First-principles data

Crystal & Space group & System & Method & Remark & Result \\
\hline
MoPd4Pt4 & I4/mmm & - & r²SCAN & - & zz component of the Mo electric-field-gradient tensor in its principal axis system -1.16 ×10²¹ V/m²; Mo quadrupolar asymmetry parameter η$_{Q}$ 0.00; size of the Mo NMR quadrupolar coupling C$_{Q}$ 0.619 MHz; highest pure quadrupole resonance frequency of molybdenum 0.186 MHz; zz component of the Pd electric-field-gradient tensor in its principal axis system -4.71 ×10²¹ V/m²; Pd quadrupolar asymmetry parameter η$_{Q}$ 0.27 \\
La5P4As & - & (001) film, about 11 Å thick ({110} on the underlying cubic axes), with Ce for the outermost La & GGA-PBEsol & - & N(E) within ~0.2 eV of E$_{F}$ 2.094 states/eV per atom; near-E$_{F}$ spin polarization 81.43 %; maximum local spin moment 0.746 μB \\
Li$_{2}$NbF$_{6}$ (lithium niobium fluoride) & P-31m & - & r²SCAN & - & hull distance 2 meV atom⁻¹; cohesive energy 4.91 eV/atom; mass density 3.79 g/cc \\
astrakhanite-type Na$_{2}$Cd(SO$_{4}$)$_{2}$·4H$_{2}$O & - & - & HSE06 & - & calculated smallest direct band-gap energy E$_{g}$,dir 6.40 eV; calculated band gap with SOC 6.32 eV \\
Na$_{2}$SrP$_{2}$S$_{6}$·8H$_{2}$O & C2/c & - & r2SCAN+rVV10 & - & calculated monolayer energy gap 3.64 eV; calculated E$_{g}$,dir (monolayer) 3.67 eV \\
amorphous In64Zn23W13 oxide & - & - & r2SCAN+rVV10 & a learned potential made the glass & clamped-ion relative permittivity 4.45; static relative permittivity 17.1 \\
K2CuVSe4 & Fddd & holes & HSE06 with spin–orbit coupling & - & S (300 K, doping 1e+18 cm⁻³) 626 μV/K; S (300 K, doping 1e+19 cm⁻³) 428 μV/K; S (300 K, doping 1e+20 cm⁻³) 230 μV/K; S (300 K, doping 1e+21 cm⁻³) 71 μV/K \\
Er$_{2}$CoGa$_{8}$ intermetallic & P4/mmm & - & r²SCAN & - & ε$_{2}$^inter(0.5 eV) 41; ε$_{2}$^inter(0.75 eV) 33; ε$_{2}$^inter(1 eV) 41; ε$_{2}$^inter(1.25 eV) 40; ε$_{2}$^inter(1.5 eV) 33; ε$_{2}$^inter(2 eV) 32 \\
Sn2IF3 & Cmcm & - & r²SCAN & - & zz component of the Sn electric-field-gradient tensor in its principal axis system -14.8 ×10²¹ V/m²; Sn quadrupolar asymmetry parameter η$_{Q}$ 0.25; zz component of the I electric-field-gradient tensor in its principal axis system -2.87 ×10²¹ V/m²; I quadrupolar asymmetry parameter η$_{Q}$ 0.92; size of the I NMR quadrupolar coupling C$_{Q}$ 47.8 MHz; highest pure quadrupole resonance frequency of iodine 12.8 MHz \\
Rb2YBiSe4 & P2/m & - & r2SCAN+rVV10 & - & √⟨u_a²⟩ of Bi at 298 K 0.106 angstrom; rms displacement of Bi along the b axis at 298 K 0.103 angstrom; r.m.s. amplitude of thermal vibration of Bi along the c-axis at T = 298 K 0.110 angstrom; √⟨u_a²⟩ of Se at 298 K 0.103 angstrom; rms displacement of Se along the b axis at 298 K 0.098 angstrom; r.m.s. amplitude of thermal vibration of Se along the c-axis at T = 298 K 0.101 angstrom \\
Mg$_{4}$Rh$_{3}$Cu intermetallic & I4/mmm & - & SevenNet-0 (machine-learned potential) & - & single-crystal elastic constant C44 60.80 GPa; Poisson's ratio from the Hill-averaged bulk and shear moduli 0.356; polycrystalline P-wave velocity 4.922 km/s; transverse elastic wave velocity in the polycrystal 2.326 km/s; Debye temperature derived from elastic moduli 313.6 K \\
Sr$_{2}$CuGa intermetallic & Amm2 & - & r²SCAN & - & mass density 4.31 g/cc; energy above the lowest-energy combination of other phases 48 meV atom⁻¹; cohesive energy 2.83 eV/atom; D(E$_{F}$) 0.67 per eV per atom \\
Mg$_{3}$Ta$_{2}$O$_{8}$ (magnesium tantalum oxide) & C2/c & (001) slab & r²SCAN & - & E$_{surf}$ 0.87 J m-2 \\
ZnAgCu intermetallic & P3m1 & - & HSEsol+SOC & - & N(E) within ~0.2 eV of E$_{F}$ 0.219 states/eV per atom; Fermi velocity averaged over the Fermi surface 13.45 10⁵ m/s \\
MnGaO$_{3}$ (manganese gallium oxide) & Cmcm & - & r2SCAN+U & - & K/G 2.34; longitudinal sound velocity v$_{L}$ 7.30 km/s; sound velocity v$_{T}$ (shear mode) 3.81 km/s; average acoustic velocity 4.26 km/s; T$_{D}$ 580 K; minimal lattice thermal conductivity (k$_{min}$) 1.7 W/m·K \\
ZnCdSeTe & I2$_{1}$2$_{1}$2$_{1}$ & pressure: 8 GPa & GGA-PBEsol & without LO-TO splitting & highest phonon wavenumber at q = 0 (without LO–TO splitting) 255 cm^-1 \\
Hf$_{2}$CTe & R3m & - & r²SCAN & - & density of states at the Fermi level 0.17 per eV per atom \\
HfRhZn2 & Pmmn & - & r²SCAN & - & ε$_{2}$^inter(3 eV) 14; ε$_{2}$^inter(5 eV) 13 \\
CoPtNiSi3 & Pmm2 & - & PET-OMat-S (machine-learned potential) & doubtful: it relaxed to a cell whose proportions differ from the given one's by over 8% & atomic volume 13.8 Å³ per atom \\
CuCs$_{5}$O$_{2}$Te & P4/mmm & pressure: 0.5 GPa & GGA-PBEsol & doubtful & orientationally averaged electronic relative permittivity ε$_{r}$,∞ 3.930; isotropically averaged refractive index n(λ → ∞) 1.982 \\
CoNiB (cobalt nickel boride) & Fdd2 & - & r²SCAN & - & nearest-neighbour bond length d(Co–B) 1.93 angstrom; nearest-neighbour bond length d(Ni–B) 2.02 angstrom \\
ZnSbI & Cmcm & atomically thin sheet, 2-layer slab & PBEsol+D3(BJ) & doubtful: the result may have an error that comes from the set-up or the analysis & conduction band minimum below the vacuum level 4.04 eV \\
akimotoite (MgSiO$_{3}$) & - & fluorine dopant on an oxygen site (F$_{O}$), at the defect's most favorable μ limit & r2SCAN with HSE06 band edges & - & defect formation energy of the +1 charge state for E$_{F}$ at the valence band edge -3.17 eV; defect formation energy of the 0 charge state for E$_{F}$ at the valence band edge 4.15 eV; defect formation energy of the -1 charge state for E$_{F}$ at the valence band edge 10.57 eV \\
Ba$_{3}$PSb & Pmmn & - & HSE06 & - & onset energy of strong light absorption (abs. coeff. 10/μm) 2.075 eV; R at 589 nm 33.59 %; refractive index at 589 nm 3.678; optical constant k at λ = 589 nm 0.518; refractive index at 193 nm 1.348; optical constant k at λ = 193 nm 1.713 \\
KPt$_{4}$B$_{4}$ (potassium platinum boride) & I4/m & - & r²SCAN & - & ε$_{2}$^inter(3 eV) 14; ε$_{2}$^inter(5 eV) 5.2 \\
KLiSn$_{2}$Te$_{3}$ (potassium lithium tin telluride) & P6$_{3}$mc & - & the Wannier-Mott model (on r2SCAN's masses and permittivity) & by the Wannier-Mott model & calculated exciton binding energy E$_{b}$ accounted for in the optical band gap 0.04 eV \\
TiRuRh$_{2}$ intermetallic & P4/mmm & - & r²SCAN & - & dip position in the reflection spectrum 660 nm; dip reflectance 63 % \\
Sc6SbAs2Te3 & C2/m & - & r²SCAN & - & tellurium 5p density of states at the Fermi energy per eV per tellurium atom 0.062 \\
ZrHf$_{2}$B$_{6}$ (zirconium hafnium boride) & P6/mmm & - & PET-OMAD-S (machine-learned potential) & without LO-TO splitting & highest phonon wavenumber at q = 0 (without LO–TO splitting) 763 cm^-1 \\
Ge$_{5}$Si$_{7}$C$_{4}$ & Pm & pressure: 10 GPa & r²SCAN & - & calculated bandgap energy 0.00 eV \\
InGaZnO$_{4}$ (indium gallium zinc oxide) & P2/m & pair made of the gallium vacancy and antisite zinc on the gallium sublattice (V$_{Ga}$–Zn$_{Ga}$), ordered alloy & PBE0 & the host may rearrange around Zn_Ga–v_Ga(0); the host may rearrange around v_Ga(0); v_Ga can rearrange into a lower defect & binding energy of the complex for (Zn$_{Ga}$-V$_{Ga}$) (q = 0) from Zn$_{Ga}$ (q = 0) + V$_{Ga}$ (q = 0) (positive if bound) 1.17 eV \\
Ga$_{3}$In$_{5}$P$_{4}$As$_{4}$ & Cm & biaxially strained by +1.5% in the (010) plane, cell otherwise fixed & B3LYP & - & calculated smallest direct gap 1.024 eV \\